Calculated properties

the RPA on formation and cohesion (on r²SCAN's orbitals) gives CoScO₃ perovskite (remark: from ferromagnetic hcp Co) a RPA-calculated E_form of -2.51 eV/atom.
DFT (r2SCAN) predicts that a (1 0 -1) slab of Bi₅Nb₂O₁₂ (C2/m, #12) (outermost layer O, subsurface O and Bi) has an outward shift δz of outer O atoms with respect to mid-slab of -0.05 Å.